DFT results

W<sub>2</sub>Ti<sub>3</sub>C<sub>5</sub> [P-6m2, no. 187]; MACE-MPA-0 (machine-learned potential); cell volume (10 atoms): 105.5 Å³